Simulation summary

| compound | symmetry | case | theory | result |
|---|---|---|---|---|
| SrIn2Te2Se2 | Cccm | - | r²SCAN and r²SCAN+rVV10 | max. polar LO freq. 223 cm^-1 |
| SrErCuS3 | Cmcm | - | r²SCAN shifted to the HSE06 gap | RI (long-wavelength limit) 2.41; high-frequency dielectric constant 5.80; optical constant n at 589 nm 2.54; long-wavelength Δn 0.075; optical birefringence at 589 nm 0.085; direct absorption edge (α = 1 μm⁻¹) 2.96 eV |
| (201) TiW4 surface | #12 | - | r2SCAN | work function φ 3.98 eV |
| TbGa3 | #221 | - | r2SCAN | real part of the dielectric constant at a wavelength of 633 nm -12; Im(ε) at 633 nm 35 |
| V5Pd4Pt | P4/mmm | - | r2SCAN | ωp 3.96 eV; rms electron group velocity at EF 2.91 ×10⁵ m/s; ρ·λ 10.1 ×10⁻¹⁶ Ω m²; smallest principal plasma frequency 3.92 eV; ωp,max 4.06 eV; resistivity–mean free path product along the best axis 9.78 ×10⁻¹⁶ Ω m² |
| Zr3PbO8 | I-42m | - | PBEsol | mean atomic volume 11.6 Å^3/atom |
| TiVF6 | #225 | - | HSE06 | high-frequency dielectric constant 4.46; index of refraction (n) 2.11; birefringence δ 0.000; reflectivity below the band gap 0.128; electronic dipole polarizability 15.3 Å³ per formula unit |
| wurtz-stannite Li2CdSiS4 | - | electron carriers | HSE06 + spin-orbit coupling | thermoelectric power (TEP) at 900 K with doping of 1e+18 per cubic centimetre -501 μV K⁻¹; thermoelectric power (TEP) at 900 K with doping of 1e+19 per cubic centimetre -307 μV K⁻¹; thermoelectric power (TEP) at 900 K with doping of 1e+20 per cubic centimetre -142 μV K⁻¹ |